At the HISS level, chromium titanium aluminum carbide (TiCr₂AlC₂) (P6₃/mmc, hexagonal) (uniaxial [0001] strain of +2%, laterally clamped) shows a density of states within about 0.4 eV of the Fermi level of 0.177 states/eV per atom, a spin polarisation near the Fermi level of -23.72 % and a largest spin moment on one atom of 2.365 μB.

According to TASK, carbon diselenide (CSe₂) (Cmce, orthorhombic) (under 4 GPa pressure) has an electron effective mass of 0.67 electron masses.

At the r2SCAN+rVV10 level, Ca₄Pd₅P₅ (Cmcm, orthorhombic) shows a volume of 18.4 Å³ per atom.

According to r2SCAN+rVV10, C₂H₆N₂S (P1̄, triclinic) has an energy above hull of 81 meV/atom, a cohesive energy of 4.04 eV/atom and a density of 1.42 g/cm³.